DFT results

| compound | space group | functional | reflectance at 450 nm [%] | reflectance at 550 nm [%] | reflectance at 633 nm [%] | reflectance at 650 nm [%] |
|---|---|---|---|---|---|---|
| Ho$_{3}$Ru$_{2}$Ge$_{3}$ | Cmcm | r2SCAN | 43 | 44 | 45 | 45 |
| TaV$_{4}$Mo$_{5}$ | P4/mmm | r2SCAN | 56 | 59 | 59 | 59 |
| V$_{2}$MnRu | Fm-3m | r2SCAN | 54 | 59 | 59 | 59 |
| Mg$_{4}$Zr$_{3}$ | I4/mmm | r2SCAN | 56 | 59 | 59 | 59 |
| Ba$_{2}$AuGa$_{5}$ | Cmcm | r2SCAN | 53 | 53 | 53 | 53 |
| BaCa2Mg2Sn2 | R-3m | r2SCAN | 55 | 51 | 47 | 47 |
| YGa2Si | P4/mmm | r2SCAN | 70 | 69 | 68 | 68 |
| ordered LaSb$_{0.25}$As$_{0.5}$P$_{0.25}$ | P2/m | r²SCAN+rVV10 | 36 | 31 | 34 | 34 |
| GdZrSb | I4/mmm | r²SCAN+rVV10 | 41 | 41 | 44 | 44 |
| tetragonal perovskite SrNbO$_{3}$ | I4/mcm | r2SCAN | 4 | 14 | 74 | 77 |
| Ti8In4BN3 | P-3m1 | r2SCAN | 51 | 53 | 52 | 53 |
| Ti$_{4}$SnC$_{2}$Te | P-6m2 | r2SCAN | 43 | 46 | 46 | 47 |